Computed values

At the r²SCAN+rVV10 level, a hole trapped by its own lattice distortion in La-Mg-Bi compound LaMg₃Bi₃ (#148) (remark: no self-trapped carrier was found) shows a trapping energy of 0.00 eV.

According to r²SCAN, a hole trapped by its own lattice distortion in SrCF (#12) has a trapping energy of 0.85 eV, a level above valence band of 1.83 eV and a distortion energy of 0.98 eV.